Computed values

- HoGa intermetallic (Cmcm, no. 63): r2SCAN (remark: 4f moments left out) largest local moment 0.08 μ_B, magnetisation μ0M 0.06 T, abs(P(EF)) 37 %, energy gain of the FM state over the most stable alternative spin configuration 8 meV per magnetic atom [measured: ordered moment 8.8 μB (orthorhombic Cmcm, for Ho, 3 K, canted 30 deg from c-axis, neutron powder diffraction)]
- Sr2GaTiO6 (Fm-3m): r2SCAN closest Ti–O contact distance 1.94 Å, closest Ga–O contact distance 1.96 Å, closest Sr–O contact distance 2.76 Å
- Pb2GeTe2F2 (P-4m2), on the lattice of Ba2GeTe2F2: PET-MAD-S 1.6 (machine-learned potential) wavenumber of the lowest-lying optical phonon at the Brillouin zone centre (negative if imaginary) -61.56 cm⁻¹
- K3VSi2O7 (Cmcm, no. 63): r2SCAN+U shifted to the HSE06 gap lowest photon energy with direct absorption coefficient α_dir ≥ 1 μm⁻¹ 4.74 eV, calculated absorption onset energy minus bandgap 1.64 eV, lowest photon energy with direct absorption coefficient α_dir ≥ 10 μm⁻¹ 5.36 eV, direct optical absorption coefficient α at λ = 589 nm 0.00 per μm, ideal PCE at 0.5 μm absorber thickness (direct transitions only) 0.2 %
- CaTiGeO5 (C2/c, no. 15): r2SCAN largest principal value of the lattice thermal conductivity tensor at room temperature calculated with the r²SCAN functional 3.00 W/mK
- SrPd2As2 (I4/mmm): r2SCAN CIE L* 74, color coordinate a* 6, CIELAB yellow-blue coordinate b* 1, colour coordinate C* (CIELAB) 6
- Ba2Ag2HfSe5 (C2/m), holes: HSE06+SOC peak τ-scaled power factor σS²/τ at 600 K under the constraint abs(S) ≥ 100 μV K⁻¹ 7.9 ×10¹⁰ W/(m K² s), peak τ-scaled power factor σS²/τ at 900 K under the constraint abs(S) ≥ 100 μV K⁻¹ 16 ×10¹⁰ W/(m K² s)
- interstitial oxygen segregated at the TiSi(010)/Si(110) interface, 1.59×10¹⁴ atoms/cm²: HSE06 (remark: a nearly equal site gives another shift; an idealized interface; the same calculation in r2SCAN failed its lab check) electron barrier height 0.51 eV, p-type Schottky barrier height 0.64 eV
- potassium nickel fluoride (K2NiF5) (Pnma, no. 62): r2SCAN+U min ω_opt(Γ) over both magnetic orders 65 cm⁻¹, spin-induced phonon frequency shift at the Gamma point 23 cm⁻¹
- Zr2Ni6Zn intermetallic (C2/m, no. 12): r2SCAN closest Ni–Zn contact distance 2.35 Å, nearest-neighbour Ni–Ni distance 2.37 Å, closest Zr–Ni contact distance 2.72 Å
- Ca3Pb intermetallic (Pm-3m, no. 221), electrons: HSE06+SOC thermoelectric power at 900 K and a carrier density of 1e+18 cm⁻³ -57 uV/K, thermoelectric power at 900 K and a carrier density of 1e+19 cm⁻³ -58 uV/K, thermoelectric power at 900 K and a carrier density of 1e+20 cm⁻³ -68 uV/K, thermoelectric power at 900 K and a carrier density of 1e+21 cm⁻³ -60 uV/K
- wurtzite GaP (P63mc): r2SCAN E(NaCl-type) − E(this structure) 486 meV per atom
- LaRu2 (Fd-3m), on the lattice of LaCo2: PBEsol wavenumber of the lowest-lying optical phonon at the Brillouin zone centre (negative if imaginary) -79.81 cm⁻¹
- Si2ON2 (Cmc21): r2SCAN specific heat capacity at room temperature 0.679 kJ/(kg K)
- barium lanthanum iron oxide (Ba2LaFeO6) (Fm-3m, no. 225): HSE06 optical dielectric constant 5.99, refraction index 2.45, birefringence 0.000, reflectance in the transparent region below the gap 0.176, high-frequency polarizability α∞ 22.1 Å³ per formula unit
- TaNb2Se (P4/nmm), (001) surface: PBEsol specific surface energy 0.09 J/m2